vdW-DF3-opt2 run on Zn4Se3S (P-43m) finished: E_mix (ref. ZnS and ZnSe, both F-43m) = 7.091 meV atom⁻¹